Calculated properties

Q: What does r2SCAN with HSE06 band edges give for substitutional P on the N site in scandium carbodiimide (Sc2(CN2)3) (#167) (remark: further charges may be stable)?
A: The number of unpaired spins in charge state +4 is 0.00, the number of unpaired spins in charge state +2 is 0.00, the number of unpaired spins in charge state +1 is 1 and the number of unpaired spins in charge state 0 is 0.00.

Q: What does r2SCAN with HSE06 band edges give for Cu on Ga's site in delafossite CuGaO2 (R-3m) (remark: further charges may be stable)?
A: The number of unpaired spins in charge state 0 is 2 and the number of unpaired spins in charge state -1 is 1.

Task: estimate the r2SCAN with HSE06 band edges result for substitutional C on the N site in Hf2ON2 (#1) (site 1a at 0.98 0.2 0.92).
Answer: number of unpaired spins in charge state +1 2, number of unpaired spins in charge state 0 1 and number of unpaired spins in charge state -1 0.00

Task: estimate the r2SCAN with HSE06 band edges result for a Mg-on-Ti antisite defect in tetragonal dimagnesium titanate (remark: further charges may be stable).
Answer: number of unpaired spins in charge state 0 0.00, number of unpaired spins in charge state -1 1 and number of unpaired spins in charge state -2 0.00

Task: estimate the r2SCAN+rVV10 with HSE06 band edges result for the O self-interstitial in iodyl disulfate (S2I2O11) (#14).
Answer: number of unpaired spins in charge state +3 1, number of unpaired spins in charge state +2 2, number of unpaired spins in charge state +1 1, number of unpaired spins in charge state 0 0.00, number of unpaired spins in charge state -1 1 and number of unpaired spins in charge state -2 0.00

Task: estimate the r2SCAN+rVV10 with HSE06 band edges result for the Se vacancy in YSbSe3 (#11) (site 2e at 0.42 0.25 0.34) (remark: further charges may be stable).
Answer: number of unpaired spins in charge state +2 0.00, number of unpaired spins in charge state +1 1, number of unpaired spins in charge state 0 0.00 and number of unpaired spins in charge state -1 1

Task: estimate the r2SCAN with HSE06 band edges result for N on O's site in BaSm2PtO5 (P4/mbm) (site 8k at 0.36 0.86 0.26).
Answer: number of unpaired spins in charge state +1 2, number of unpaired spins in charge state 0 1 and number of unpaired spins in charge state -1 0.00

Task: estimate the r2SCAN+rVV10 with HSE06 band edges result for Cd vacancy in MgCdZn2Te4 (I-42m).
Answer: number of unpaired spins in charge state +3 1, number of unpaired spins in charge state 0 0.00, number of unpaired spins in charge state -1 1 and number of unpaired spins in charge state -2 0.00

Task: estimate the r2SCAN with HSE06 band edges result for F on O's site in Li2O2 (P-62m) (site 4h at 1/3 2/3 0.19) (remark: further charges may be stable).
Answer: number of unpaired spins in charge state 0 1 and number of unpaired spins in charge state -1 0.00

Task: estimate the r2SCAN with HSE06 band edges result for the K self-interstitial in K2MgH4 (#139).
Answer: number of unpaired spins in charge state +1 0.00 and number of unpaired spins in charge state 0 1

Task: estimate the r2SCAN with HSE06 band edges result for La on Ca's site in Ca2Al2Sn2O9 (Pbcn) (remark: further charges may be stable).
Answer: number of unpaired spins in charge state +1 0.00 and number of unpaired spins in charge state 0 1

Task: estimate the r2SCAN with HSE06 band edges result for a Ba-on-Ni antisite defect in 2H-barium nickel trioxide (remark: further charges may be stable).
Answer: number of unpaired spins in charge state +2 0.00, number of unpaired spins in charge state +1 1, number of unpaired spins in charge state 0 2 and number of unpaired spins in charge state -1 1

Q: What does r2SCAN+rVV10 with HSE06 band edges give for the F vacancy in C20H4F10O6 (#14) (site 4e at 0.1 0.03 0.67)?
A: The number of unpaired spins in charge state +1 is 0.00, the number of unpaired spins in charge state 0 is 1 and the number of unpaired spins in charge state -1 is 0.00.

Task: estimate the r2SCAN with HSE06 band edges result for substitutional Zr on the Y site in double perovskite strontium yttrium tantalate.
Answer: number of unpaired spins in charge state +1 0.00, number of unpaired spins in charge state 0 1 and number of unpaired spins in charge state -1 2

Q: What does r2SCAN with HSE06 band edges give for Mg on Y's site in Y6TeO12 (R-3)?
A: The number of unpaired spins in charge state +1 is 0.00, the number of unpaired spins in charge state 0 is 1 and the number of unpaired spins in charge state -1 is 0.00.

Q: What does r2SCAN+rVV10 with HSE06 band edges give for Eu on Cd's site in stannite Cu2CdSiTe4 (I-42m)?
A: The number of unpaired spins in charge state 0 is 7.

Task: estimate the r2SCAN with HSE06 band edges result for Cl on O's site in YAG (Y3Al5O12) (Ia-3d) (remark: further charges may be stable).
Answer: number of unpaired spins in charge state +1 0.00 and number of unpaired spins in charge state 0 1

Q: What does r2SCAN with HSE06 band edges give for substitutional Sn on the In site in InAlO3 (#194) (remark: further charges may be stable)?
A: The number of unpaired spins in charge state +1 is 0.00 and the number of unpaired spins in charge state 0 is 1.

Q: What does r2SCAN with HSE06 band edges give for the Cd vacancy in Mg2CdZnS4 (#121)?
A: The number of unpaired spins in charge state +2 is 0.00, the number of unpaired spins in charge state -1 is 1 and the number of unpaired spins in charge state -2 is 0.00.

Q: What does r2SCAN+rVV10 with HSE06 band edges give for substitutional Sn on the Bi site in Bi2OS2 (#129) (site 2c at 0.25 0.25 0.63)?
A: The number of unpaired spins in charge state +1 is 0.00, the number of unpaired spins in charge state 0 is 1 and the number of unpaired spins in charge state -1 is 0.00.

Q: What does r2SCAN with HSE06 band edges give for substitutional C on the O site in beta-zinc diphosphate (#12) (site 2c at 0 0 0.5)?
A: The number of unpaired spins in charge state +2 is 0.00, the number of unpaired spins in charge state +1 is 1, the number of unpaired spins in charge state 0 is 0.00, the number of unpaired spins in charge state -1 is 1 and the number of unpaired spins in charge state -2 is 0.00.

Task: estimate the r2SCAN with HSE06 band edges result for Pt on Zn's site in ZnPtF6 (R-3) (remark: further charges may be stable).
Answer: number of unpaired spins in charge state +2 0.00, number of unpaired spins in charge state +1 1 and number of unpaired spins in charge state 0 2

Task: estimate the r2SCAN with HSE06 band edges result for substitutional W on the Nb site in LaMg2NbN4 (#31) (remark: further charges may be stable).
Answer: number of unpaired spins in charge state +1 0.00 and number of unpaired spins in charge state 0 1

Q: What does r2SCAN+rVV10 with HSE06 band edges give for Ga vacancy in γ-GaSe (R3m) (site 3a at 0 0 0.1) (remark: further charges may be stable)?
A: The number of unpaired spins in charge state -1 is 0.00, the number of unpaired spins in charge state -2 is 1 and the number of unpaired spins in charge state -3 is 0.00.